DFT results

1. K3MnCrO8 (R3m), P on Cr's site: r²SCAN with HSE06 band edges (remark: further charges may be stable) unpaired electrons (charge 0) 1
2. ScGe (I4_1/amd, No. 141): r2SCAN meta-GGA field gradient Vzz (Sc) -0.25 ×10²¹ V/m², field gradient's asymmetry (Sc) 0.92, quadrupole coupling size (Sc) 1.34 MHz, highest NQR line (Sc) 0.261 MHz, field gradient Vzz (Ge) -9.43 ×10²¹ V/m², field gradient's asymmetry (Ge) 0.03
3. GaBF4 (I-42m): r2SCAN meta-GGA calculated least direct gap 5.42 eV
4. InTeS (Cmcm, No. 63): r²SCAN+rVV10 energy of formation -0.5 eV per atom